Calculated properties

r2SCAN run on Ac2MoO6 (No. 142) finished: net magnetisation per formula unit = 0.00 μB